First-principles data

compound & space group & case & theory & remark & result \\
\hline
orthorhombic Al1 P3 Sr3 & #64 & antisite P on the Al sublattice, optimal growth conditions for forming the defect & r²SCAN+rVV10 with HSE06 band edges & further charges may be stable & defect formation energy at mid-gap 1.44 eV \\
tetragonal B4 Ce1 Ir4 & #86 & - & DFT-r2SCAN & - & net spin moment 0.00 μB/atom \\
Al$_2$O$_3$-ZrO$_2$ glass (molar ratio 65.3:34.7) & - & - & r²SCAN+rVV10 & a learned potential made the glass & optical dielectric constant 3.29; ε$_s$ 12.9 \\
Ge3As4 & P-43m & - & DFT-r2SCAN & - & average energy of the polar longitudinal-optic modes 29 meV \\
Ba2CeAg2S5 & C2/m & - & r²SCAN + spin-orbit coupling & - & E$_g$ (r2SCAN+SOC) 0.32 eV \\
tetragonal Al1 Cu2 Ga1 Pd2 Ti2 & #115 & - & DFT-r2SCAN & - & color coordinate L* 71; CIELAB a* (+ red, − green) 4; CIELAB yellow-blue coordinate b* 1; chroma (C*$_{ab}$) 5 \\
Y6Te3Se2 & R-3m & - & r²SCAN+rVV10 & - & plasma energy 2.15 eV; Fermi-surface rms average of v$_F$ 3.56 ×10⁵ m/s; resistivity–mean free path product (ρλ) 41.5 ×10⁻¹⁶ Ω m²; lowest free-carrier plasma energy 1.34 eV; ω$_p$,max 2.45 eV; ρ$_{0λ}$ along the best axis 33.1 ×10⁻¹⁶ Ω m² \\
body-centered cubic Nb(110)/rhombohedral RbNdS$_2$(10$\bar{1}$4) & - & - & r²SCAN+rVV10 & - & shortest distance across the interface 2.56 Å; interface dipole potential 2.46 eV \\